ordered ZnTe$_{0.5}$Se$_{0.5}$ (Cm) by GW (G₀W₀@r2SCAN) => calculated energy band gap 2.36 eV; vs experiment: ZnTe0.5Se0.5 (alloy, F-43m): band gap 2.3 eV
kesterite MnCu$_{2}$GeS$_{4}$ by HISS => calculated energy band gap 2.82 eV; vs experiment: MnCu2GeS4 (Pmn21): band gap 1.9 eV
Al$_{2}$Pd (Fm-3m), (001) biaxial strain, ε = +3.6% by GGA-PBEsol => calculated energy band gap 0.00 eV
Cs2SnSe3 (C2/m) by r2SCAN+rVV10 => calculated energy band gap 2.23 eV